First-principles data

Q: What does r2SCAN+U give for the monoclinic MnMg$_{4}$O$_{5}$(101) surface in C2/m (MnMg4O5 termination above MnMg4O5)?
A: The Δz of surface O (positive away from the slab center) is 0.01 Å, the Δz of surface Mg (positive away from the slab center) is -0.05 Å and the Δz of surface Mn (positive away from the slab center) is 0.06 Å.

Task: estimate the r2SCAN+rVV10 result for the monoclinic CdAg$_{2}$SiTe$_{2}$Se$_{2}$(100) surface in C2 (half a layer of Ag termination above Te).
Answer: Δz of surface Ag (positive away from the slab center) -1.28 Å

Q: What does r2SCAN meta-GGA give for the monoclinic WCdSr$_{2}$O$_{6}$(001) surface in P2$_{1}$/c (half a layer of Sr termination above O)?
A: The Δz of surface Sr (positive away from the slab center) is -0.41 Å.

Task: estimate the r2SCAN meta-GGA result for the rhombohedral ScBiS$_{2}$(10$\bar{1}$1) surface in R$\bar{3}$m (half a layer of Bi termination above S).
Answer: Δz of surface Bi (positive away from the slab center) -0.81 Å

Task: estimate the r2SCAN meta-GGA result for the hexagonal SnPtY(10$\bar{1}$0) surface in P$\bar{6}$2m (Y termination above Pt).
Answer: Δz of surface Y (positive away from the slab center) -0.19 Å

Q: What does r2SCAN meta-GGA give for the (001) surface of TaIrSi in Pnma (ending in Ir over Si)?
A: The Δz of surface Ir (positive away from the slab center) is -0.22 Å.

Task: estimate the r2SCAN meta-GGA result for the beta-Zr(310) surface (Zr termination above Zr).
Answer: Δz of surface Zr (positive away from the slab center) -0.32 Å

Task: estimate the r2SCAN meta-GGA result for the orthorhombic Al$_{4}$PdLa(100) surface in Cmcm (Al4PdLa termination above Al4PdLa).
Answer: Δz of surface La (positive away from the slab center) 0.13 Å and Δz of surface Pd (positive away from the slab center) -0.07 Å

Task: estimate the r2SCAN+rVV10 result for the orthorhombic BeHg$_{2}$Te$_{3}$(100) surface in Cmc2$_{1}$ (Hg termination above Te).
Answer: Δz of surface Hg (positive away from the slab center) -0.55 Å

Q: What does r2SCAN meta-GGA give for the (010) surface of Ti3SiC in Cmcm (ending in half a plane of Si over 2 Ti)?
A: The Δz of surface Si (positive away from the slab center) is -0.21 Å.

Q: What does r2SCAN+rVV10 give for a (001)-oriented surface of C15H10AgN5O4 in P2_1, #4 (top layer H (out of CH), then H, C, C (out of CH) and H)?
A: The Δz of surface H (positive away from the slab center) is -0.04 Å.

Q: What does r2SCAN meta-GGA give for the orthorhombic NiCo$_{2}$(110) surface in Cmcm (CoNi termination above 2 Co)?
A: The Δz of surface Co (positive away from the slab center) is -0.05 Å and the Δz of surface Ni (positive away from the slab center) is -0.09 Å.

Q: What does r2SCAN meta-GGA give for the tetragonal Ga$_{3}$Au$_{4}$(101) surface in I4/mmm (Au termination above Ga, Au and Ga)?
A: The Δz of surface Au (positive away from the slab center) is -1.04 Å.

Task: estimate the r2SCAN meta-GGA result for the orthorhombic InS(110) surface in Pnnm (S termination above S and In).
Answer: Δz of surface S (positive away from the slab center) -0.92 Å

Task: estimate the r2SCAN+rVV10 result for the triclinic AgRb$_{2}$AsS$_{4}$(10$\bar{1}$) surface in P$\bar{1}$ (Ag termination above Rb$_{2}$S$_{2}$).
Answer: Δz of surface Ag (positive away from the slab center) -0.89 Å

Q: What does r2SCAN meta-GGA give for the tetragonal BeCu$_{2}$GeS$_{4}$(001) surface in I$\bar{4}$2m (half a layer of Cu termination above 2 S)?
A: The Δz of surface Cu (positive away from the slab center) is -0.90 Å.